Calculated properties

Q: What does r²SCAN+U give for SnMn2O4 (Imma)?
A: The S_vib(50 K) is 8.4 J/(mol K), the S_vib(100 K) is 32.9 J/(mol K), the S_vib(200 K) is 91.0 J/(mol K), the S_vib(298 K) is 140.7 J/(mol K), the S_vib(600 K) is 248.5 J/(mol K) and the S_vib(1000 K) is 334.6 J/(mol K).